At the GGA-PBEsol level, Sc4YN5 in I4/m, #87 (remark: without LO-TO splitting) shows a highest Γ-point phonon frequency of 566 cm^-1.
At the MACE-MPA-0 (machine-learned potential) level, W2AlSb3 in P-4m2 (remark: without LO-TO splitting) shows a highest Γ-point phonon frequency of 305 cm^-1.
According to r²SCAN, LaAl3O6 in C2/c, #15 (remark: without LO-TO splitting) has a highest Γ-point phonon frequency of 966 cm^-1.
According to GGA-PBEsol, MoSi2-type Cr2Al (-0.8% biaxial strain in the (110) plane) (remark: without LO-TO splitting) has a highest Γ-point phonon frequency of 402 cm^-1.
According to r²SCAN+rVV10, C10H8MnO6 in C2/c, #15 (remark: without LO-TO splitting) has a highest Γ-point phonon frequency of 3209 cm^-1.
At the vdW-DF-cx level, Rb2NaMgF6 in Fm-3m, #225 (remark: without LO-TO splitting) shows a highest Γ-point phonon frequency of 430 cm^-1.
At the GGA-PBEsol level, Rb2Zn2OSe2 in C2/m, #12 (-1% uniaxial strain along [100]) (remark: without LO-TO splitting) shows a highest Γ-point phonon frequency of 649 cm^-1.
At the rVV10 level, ordered SnS1.5Se0.5 in P-3m1, #164 (remark: without LO-TO splitting) shows a highest Γ-point phonon frequency of 297 cm^-1.
According to r²SCAN, YSc2In2N5 in Cm, #8 (remark: without LO-TO splitting) has a highest Γ-point phonon frequency of 606 cm^-1.
At the r²SCAN level, CePdSb in P63/mmc, #194 (remark: without LO-TO splitting) shows a highest Γ-point phonon frequency of 188 cm^-1.
According to MACE-MPA-0 (machine-learned potential), Tl2GeClBr3 in Immm, #71 (remark: without LO-TO splitting) has a highest Γ-point phonon frequency of 128 cm^-1.
At the rVV10 level, BaBi2O4 in C2/m, #12 (+2.4% biaxial strain in the (100) plane, other dimensions held) (remark: without LO-TO splitting) shows a highest Γ-point phonon frequency of 616 cm^-1.